Simulation summary

- A-type lanthana (10-11) surface, 8.9 Å film: HSE mean distance to the closest neighbouring atom 2.280 Å, vertical distance between the film's topmost and bottommost nuclei 7.844 Å, separation of the closest pair of atoms 2.164 Å
- tetragonal HfNi2Si2 (100) surface in P4/nmm, 7.4 Å film: r²SCAN mean distance to the closest neighbouring atom 2.344 Å, vertical distance between the film's topmost and bottommost nuclei 5.761 Å, separation of the closest pair of atoms 2.215 Å
- CsAgBr2, (100) film, about 10 Å thick, with Li for the outermost Ag: GGA-PBEsol mean distance to the closest neighbouring atom 2.822 Å, out-of-plane distance between the outermost atoms 8.186 Å, nearest-neighbour separation between a substitutional atom and the host film 2.449 Å
- InAlN2 in Pca21, on the lattice of GaAlN2: r²SCAN mean distance to the closest neighbouring atom 1.851 Å, average nearest-neighbor distance at the 4-coordinate In site 2.061 Å
- orthorhombic lithium ozonide (010) surface in Imm2, 9.9 Å film: r²SCAN mean distance to the closest neighbouring atom 1.498 Å, vertical distance between the film's topmost and bottommost nuclei 9.487 Å, separation of the closest pair of atoms 1.304 Å
- Ti4NbCo in P4/mmm, +2.25% shear strain between [001] and [100]: r²SCAN mean distance to the closest neighbouring atom 2.704 Å, shortest Nb–neighbor distance in the first coordination shell 2.911 Å, longest center-to-vertex distance in the Nb coordination polyhedron 2.996 Å
- orthorhombic perovskite SZO in Pnma, +2% biaxial strain in the (001) plane, other dimensions held: r²SCAN mean distance to the closest neighbouring atom 2.210 Å, shortest O–neighbor distance in the first coordination shell 2.116 Å, longest center-to-vertex distance in the O coordination polyhedron 2.133 Å
- h-BN in P63/mmc, +3% shear strain between [11-20] and [1-100]: r2SCAN+rVV10 mean distance to the closest neighbouring atom 1.433 Å, shortest N–neighbor distance in the first coordination shell 1.433 Å, longest center-to-vertex distance in the N coordination polyhedron 1.455 Å
- monoclinic Ba2Y2O5 in C2/m, -4.5% uniaxial strain along [100], other dimensions held: r²SCAN mean distance to the closest neighbouring atom 2.317 Å, shortest Ba–neighbor distance in the first coordination shell 2.592 Å, longest center-to-vertex distance in the Ba coordination polyhedron 2.889 Å
- alpha-cristobalite silica in P41212, +4.5% shear strain between [001] and [110]: HSE mean distance to the closest neighbouring atom 1.607 Å, shortest Si–neighbor distance in the first coordination shell 1.603 Å, longest center-to-vertex distance in the Si coordination polyhedron 1.617 Å
- tetragonal CrPd8 (110) surface in I4/mmm, 11.6 Å film: r²SCAN (remark: not the ground state) mean distance to the closest neighbouring atom 2.706 Å, vertical distance between the film's topmost and bottommost nuclei 9.624 Å, separation of the closest pair of atoms 2.674 Å
- monoclinic Cs2Cd2SSe2 in C2/m, +2% biaxial strain in the (100) plane, other dimensions held: HSE mean distance to the closest neighbouring atom 2.829 Å, shortest S–neighbor distance in the first coordination shell 2.501 Å, longest center-to-vertex distance in the S coordination polyhedron 2.501 Å
- tetragonal Ta2VW3 (110) surface in P4/mmm, 8.9 Å film: r²SCAN mean distance to the closest neighbouring atom 2.662 Å, vertical distance between the film's topmost and bottommost nuclei 6.746 Å, separation of the closest pair of atoms 2.551 Å
- PbGe3O8 in Cmmm, on the lattice of SnGe3O8: r²SCAN mean distance to the closest neighbouring atom 1.893 Å, average nearest-neighbor distance at the 6-coordinate Pb site 2.087 Å
- monoclinic KLiCd3O4 in Cm, on the lattice of KLiZn3O4: HSE mean distance to the closest neighbouring atom 2.013 Å
- orthorhombic Ba2MgBi2 (100) surface in Cmc21, 5.0 Å film: HSE mean distance to the closest neighbouring atom 3.064 Å, vertical distance between the film's topmost and bottommost nuclei 7.465 Å, separation of the closest pair of atoms 2.863 Å